Within r2SCAN, ScMo2B2 (space group P4/mbm) is found to have a g(EF) of 0.34 per eV per atom. Within r2SCAN, Zn2PtO4 (space group Imma) is found to have a heat of formation of -1.2 eV atom⁻¹. Within r2SCAN, CaAu12 (space group I4/mmm) is found to have a spectral reflectance R(λ) at 450 nm of 45 %, a spectral reflectance R(λ) at 550 nm of 60 %, a spectral reflectance R(λ) at 633 nm of 74 % and a spectral reflectance R(λ) at 650 nm of 75 %. Within r2SCAN, CaCuN (space group Cmcm) is found to have a me*[001] of 0.38 m_0, a me*[100] of 0.52 m_0 and a me*[010] of 1.4 m_0. Within PET-MAD-S 1.6 (machine-learned potential), Pb substituting for Ti in Ti4O5 (space group I4/m) (1 in 16) is found to have a substitution energy E_sub of 5.7 eV. Within PBEsol, Sr4CdHgAs4 (space group Cm) (+1% biaxial strain in the (001) plane) is found to have a cell volume per atom of 28 Å3/atom. C10H10At2N2Pd (space group C2/m) was studied in rVV10, where its cell volume per atom equals 13 Å3/atom. Within HSE06, oxygen-site nitrogen in La2AgP2O (space group C2/m) is found to have a (0/-) charge transition level above the VBM of 0.01 eV and a (0/-) charge transition level below the CBM of 0.56 eV. a manganese monogermanide(20-21) slab (space group P63/mmc) was studied in r2SCAN, where its work function φ equals 4.4 eV. Within PBEsol, SrCa5S2Se4 (space group C2/m) is found to have a static dielectric constant ε0 of 12. Within r2SCAN, BaAg2S2 (space group I4/mmm) (remark: doubtful: the result may have an error that comes from the set-up or the analysis) is found to have a coefficient of linear expansion at 300 K averaged over the three principal axes of 23.28 ppm/K and a c-axis coefficient of thermal expansion (CTE) at 300 K of 16.09 ppm/K. 3C-elemental silver (-1.5% biaxial strain in the (111) plane) was studied in SCC-DFTB (tight binding), where its density of states within about 0.2 eV of the Fermi energy equals 0.333 states/eV per atom, its mean Fermi speed equals 11.77 10⁵ m/s, its elastic strain energy equals 3.944 meV atom⁻¹ and its average in-plane stress (σxx + σyy)/2 (tensile > 0) equals -2.330 GPa. Substitutional indium adjacent to substitutional antimony in diamond cubic elemental silicon (space group Fd-3m) was studied in HSE06, where its binding energy of the complex (Fermi energy at the valence band edge, energy cost of separating the pair) equals 0.46 eV, its binding energy of the complex (Fermi energy at mid-gap, energy cost of separating the pair) equals 0.60 eV, its binding energy of the complex (Fermi energy at the conduction band edge, energy cost of separating the pair) equals 0.60 eV and its binding energy of the complex (neutral defects, energy cost of separating the pair) equals 1.61 eV. Within optB86b-vdW, tin-site zirconium in NiAs-type IrSn (12.5% Zr) is found to have a density of states within about 0.4 eV of the Fermi energy of 0.491 states/eV per atom. Within r²SCAN+rVV10 with HSE06 band edges, a vacant selenium site in Li2SnSe3 (space group Cc) (site 4a at 0.12 0.1 0.37, in the growth that favours it most) (remark: further charges may be stable) is found to have a formation energy (charge +2, Fermi level at VBM) of 0.30 eV, a formation energy (charge +1, Fermi level at VBM) of 0.45 eV and a formation energy (charge 0, Fermi level at VBM) of 0.89 eV. CaPdSeO6 (space group P312) was studied in r2SCAN (remark: signs depend on the cell's orientation), where its second-harmonic generation coefficient d22 equals 18.4 pm/V. Within r²SCAN+rVV10 with HSE06 band edges, selenium-site arsenic in zirconium triselenide (space group P21/m) (site 2e at 0.61 0.25 0.83) is found to have a ZPL (e⁻ capture at q = 0) of 0.54 eV, a reorganisation energy λ for electron capture by a centre of charge 0 of 0.22 eV, a ⟨ħω⟩ (e⁻ capture, initial q = 0) of 23 meV, a lower-bound estimate of the Huang–Rhys parameter S for electron trapping in charge state 0 of 9.5, a classical activation energy for non-radiative electron capture by a centre of charge 0 of 0.11 eV and a PL peak position for radiative electron capture by the 0 charge state of 0.32 eV. Hf3Ni4Si4 (space group Immm) was studied in r2SCAN, where its cell volume per atom equals 14 Å3/atom. KCr3Se3 (space group P63/m) (at 300 K) was studied in r2SCAN, where its median free path of the heat carriers equals 12 nm, its v_median of heat-carrying phonons equals 1.8 km s⁻¹ and its median lifetime of the phonons responsible for heat conduction equals 6.0 ps. VFe2Zn (space group P4/mmm) was studied in r²SCAN + spin-orbit coupling, where its magneto-crystalline anisotropy energy density K_MCA equals -1.12 MJ/m³ and its magnetocrystalline energy equals -0.12 meV per magnetic atom. yttrium dicarbide (space group P6/mmm) was studied in PBEsol, where its density of states within about 0.2 eV of the Fermi energy equals 0.397 states/eV per atom and its mean Fermi speed equals 6.484 10⁵ m/s. Within r2SCAN, Ba2Ta6O15(SeO3)2 (space group C2/m) is found to have a calculated direct band gap of 3.46 eV and a calculated band-gap energy (incl. SOC) of 3.31 eV. Within r²SCAN+rVV10 on a learned potential's paths, diffusion of interstitial selenium in WMoSe4 (space group P-6m2) (path: the easiest) is found to have a migration energy barrier of 0.31 eV. Titanium-site niobium in Ti(SeO3)2 (space group P21/c) was studied in r²SCAN with HSE06 band edges (remark: further charges may be stable), where its number of singly occupied orbitals in the +1 charge state equals 0.00 and its number of singly occupied orbitals in the 0 charge state equals 1.